DFT results

When ScZn12 deposited on α-Ga2O3 (0001) is calculated with r²SCAN, the interfacial energy is -2.85 J/m^2.

When PtGa2 on 3C-SiC(001) is calculated with r²SCAN, the interfacial energy is 0.97 J/m^2.

When TiNi deposited on H-terminated diamond (001) is calculated with r²SCAN, the interfacial energy is 2.40 J/m^2.

We ran r²SCAN on LaPt5 on AlP(001) and found that its interfacial energy is 0.41 J/m^2.

When MoIr on N-terminated diamond(111) is calculated with r²SCAN, the interfacial energy is 5.20 J/m^2.

When CrSi deposited on Si (111), with segregated Mg is calculated with r²SCAN, the interfacial energy is 0.89 J/m^2.

We ran r²SCAN on ScNi2 deposited on Ge (111) and found that its interfacial energy is -0.11 J/m^2.

We ran r²SCAN on Co2P on 4H-SiC(0001) and found that its interfacial energy is 1.28 J/m^2.